{"formula": "NaCl-type MgSe", "case": "under uniaxial strain of -3% in the [111] direction, other dimensions fixed", "xc": "HSE06", "remark": "without LO-TO splitting", "ω_max(Γ) [1/cm]": 201}
{"formula": "HfTi2N2", "sg": "Immm", "case": "at 5 GPa", "xc": "PET-OMat-S (machine-learned potential)", "remark": "without LO-TO splitting", "ω_max(Γ) [1/cm]": 610}